{"formula": "Ni₃Fe", "sg": "P6₃/mmc, hexagonal", "xc": "r²SCAN", "constant-volume heat capacity at 50 K [J/(mol K)]": 12.8, "constant-volume heat capacity at 100 K [J/(mol K)]": 49.6, "constant-volume heat capacity at 200 K [J/(mol K)]": 82.0, "constant-volume heat capacity at 298 K [J/(mol K)]": 91.2, "constant-volume heat capacity at 600 K [J/(mol K)]": 97.6, "constant-volume heat capacity at 1000 K [J/(mol K)]": 98.8}
{"formula": "Ca2VO4", "sg": "I-42d", "xc": "r2SCAN+U", "constant-volume heat capacity at 50 K [J/(mol K)]": 18.2, "constant-volume heat capacity at 100 K [J/(mol K)]": 57.4, "constant-volume heat capacity at 200 K [J/(mol K)]": 110.6, "constant-volume heat capacity at 298 K [J/(mol K)]": 136.5, "constant-volume heat capacity at 600 K [J/(mol K)]": 162.4, "constant-volume heat capacity at 1000 K [J/(mol K)]": 170.1}
{"formula": "Nb₃LiO₈", "sg": "P2₁/c, monoclinic", "xc": "r²SCAN", "constant-volume heat capacity at 50 K [J/(mol K)]": 25, "constant-volume heat capacity at 100 K [J/(mol K)]": 85, "constant-volume heat capacity at 200 K [J/(mol K)]": 176, "constant-volume heat capacity at 298 K [J/(mol K)]": 224, "constant-volume heat capacity at 600 K [J/(mol K)]": 275, "constant-volume heat capacity at 1000 K [J/(mol K)]": 290}
{"formula": "tetragonal CdAg₂I₄", "sg": "I4̄2m, tetragonal", "xc": "r2SCAN+rVV10", "constant-volume heat capacity at 50 K [J/(mol K)]": 112.7, "constant-volume heat capacity at 100 K [J/(mol K)]": 152.6, "constant-volume heat capacity at 200 K [J/(mol K)]": 168.7, "constant-volume heat capacity at 298 K [J/(mol K)]": 171.5, "constant-volume heat capacity at 600 K [J/(mol K)]": 173.6, "constant-volume heat capacity at 1000 K [J/(mol K)]": 174.3}
{"formula": "Ba2InBiO", "sg": "P21/m", "xc": "r2SCAN+rVV10", "constant-volume heat capacity at 50 K [J/(mol K)]": 64.5, "constant-volume heat capacity at 100 K [J/(mol K)]": 94.0, "constant-volume heat capacity at 200 K [J/(mol K)]": 113.0, "constant-volume heat capacity at 298 K [J/(mol K)]": 119.0, "constant-volume heat capacity at 600 K [J/(mol K)]": 123.0, "constant-volume heat capacity at 1000 K [J/(mol K)]": 124.0}
{"formula": "RuBi₂Ba₃O₉", "sg": "P1̄, triclinic", "xc": "r²SCAN", "constant-volume heat capacity at 50 K [J/(mol K)]": 99, "constant-volume heat capacity at 100 K [J/(mol K)]": 190, "constant-volume heat capacity at 200 K [J/(mol K)]": 285, "constant-volume heat capacity at 298 K [J/(mol K)]": 326, "constant-volume heat capacity at 600 K [J/(mol K)]": 360, "constant-volume heat capacity at 1000 K [J/(mol K)]": 369}
{"formula": "Al₂Se₃", "sg": "Imm2, orthorhombic", "xc": "r2SCAN+rVV10", "constant-volume heat capacity at 50 K [J/(mol K)]": 36.0, "constant-volume heat capacity at 100 K [J/(mol K)]": 67.0, "constant-volume heat capacity at 200 K [J/(mol K)]": 99.5, "constant-volume heat capacity at 298 K [J/(mol K)]": 111.5, "constant-volume heat capacity at 600 K [J/(mol K)]": 121.0, "constant-volume heat capacity at 1000 K [J/(mol K)]": 123.5, "experiment": "Al2Se3 (phase not stated): heat capacity = 28.195 cal/(mol K) (298 K)"}
{"formula": "WGe₂", "sg": "Pnma, orthorhombic", "xc": "r²SCAN", "constant-volume heat capacity at 50 K [J/(mol K)]": 14.1, "constant-volume heat capacity at 100 K [J/(mol K)]": 42.3, "constant-volume heat capacity at 200 K [J/(mol K)]": 63.9, "constant-volume heat capacity at 298 K [J/(mol K)]": 69.6, "constant-volume heat capacity at 600 K [J/(mol K)]": 73.5, "constant-volume heat capacity at 1000 K [J/(mol K)]": 74.4}
{"formula": "Al₄BaSe₇", "sg": "Pc, monoclinic", "xc": "r2SCAN+rVV10", "constant-volume heat capacity at 50 K [J/(mol K)]": 104, "constant-volume heat capacity at 100 K [J/(mol K)]": 176, "constant-volume heat capacity at 200 K [J/(mol K)]": 246, "constant-volume heat capacity at 298 K [J/(mol K)]": 271, "constant-volume heat capacity at 600 K [J/(mol K)]": 292, "constant-volume heat capacity at 1000 K [J/(mol K)]": 296}
{"formula": "Pt₂NiSe₆", "sg": "C2/m, monoclinic", "xc": "r2SCAN+rVV10", "constant-volume heat capacity at 50 K [J/(mol K)]": 58.5, "constant-volume heat capacity at 100 K [J/(mol K)]": 138.6, "constant-volume heat capacity at 200 K [J/(mol K)]": 195.3, "constant-volume heat capacity at 298 K [J/(mol K)]": 210.6, "constant-volume heat capacity at 600 K [J/(mol K)]": 220.5, "constant-volume heat capacity at 1000 K [J/(mol K)]": 223.2}
{"formula": "PdCuAgF₆", "sg": "P4₂nm, tetragonal", "xc": "r²SCAN", "constant-volume heat capacity at 50 K [J/(mol K)]": 47.7, "constant-volume heat capacity at 100 K [J/(mol K)]": 112.5, "constant-volume heat capacity at 200 K [J/(mol K)]": 177.3, "constant-volume heat capacity at 298 K [J/(mol K)]": 200.7, "constant-volume heat capacity at 600 K [J/(mol K)]": 217.8, "constant-volume heat capacity at 1000 K [J/(mol K)]": 222.3}
{"formula": "Al₃Co₃Si₄", "sg": "Im3̄m, cubic", "xc": "r²SCAN", "constant-volume heat capacity at 50 K [J/(mol K)]": 22, "constant-volume heat capacity at 100 K [J/(mol K)]": 91, "constant-volume heat capacity at 200 K [J/(mol K)]": 181, "constant-volume heat capacity at 298 K [J/(mol K)]": 214, "constant-volume heat capacity at 600 K [J/(mol K)]": 240, "constant-volume heat capacity at 1000 K [J/(mol K)]": 246}
{"formula": "MnP-type PtGe", "sg": "Pnma, orthorhombic", "xc": "r²SCAN", "constant-volume heat capacity at 50 K [J/(mol K)]": 19.2, "constant-volume heat capacity at 100 K [J/(mol K)]": 35.6, "constant-volume heat capacity at 200 K [J/(mol K)]": 45.4, "constant-volume heat capacity at 298 K [J/(mol K)]": 47.8, "constant-volume heat capacity at 600 K [J/(mol K)]": 49.4, "constant-volume heat capacity at 1000 K [J/(mol K)]": 49.6}
{"formula": "TiCaO₃", "sg": "P2₁/c, monoclinic", "xc": "r²SCAN", "constant-volume heat capacity at 50 K [J/(mol K)]": 11.0, "constant-volume heat capacity at 100 K [J/(mol K)]": 36.5, "constant-volume heat capacity at 200 K [J/(mol K)]": 74.5, "constant-volume heat capacity at 298 K [J/(mol K)]": 94.5, "constant-volume heat capacity at 600 K [J/(mol K)]": 115.0, "constant-volume heat capacity at 1000 K [J/(mol K)]": 121.0, "experiment": "TiCaO3 (α): heat capacity = 97.65 J/(mol K) (298 K)"}
{"formula": "EuLiO₂", "sg": "Pnma, orthorhombic", "xc": "r²SCAN", "constant-volume heat capacity at 50 K [J/(mol K)]": 13.6, "constant-volume heat capacity at 100 K [J/(mol K)]": 35.6, "constant-volume heat capacity at 200 K [J/(mol K)]": 67.2, "constant-volume heat capacity at 298 K [J/(mol K)]": 82.0, "constant-volume heat capacity at 600 K [J/(mol K)]": 94.4, "constant-volume heat capacity at 1000 K [J/(mol K)]": 98.0}
{"formula": "VCrY₂O₈", "sg": "F222, orthorhombic", "xc": "r2SCAN+U", "constant-volume heat capacity at 50 K [J/(mol K)]": 31, "constant-volume heat capacity at 100 K [J/(mol K)]": 98, "constant-volume heat capacity at 200 K [J/(mol K)]": 181, "constant-volume heat capacity at 298 K [J/(mol K)]": 222, "constant-volume heat capacity at 600 K [J/(mol K)]": 272, "constant-volume heat capacity at 1000 K [J/(mol K)]": 289}